{"formula": "AgInLaMg", "sg": "F-43m", "xc": "r2SCAN", "volume of the unit cell [Å³]": 399.4, "number of formula units Z": 4}